Calculated properties

Calculations on AgMg₂Ba₂ (C2/c) with r2SCAN yield a net moment of 0.1 μB/atom.
With HSE06, we obtain for VMoFe2As4 (Pm) a net moment of 0.9 μB/atom.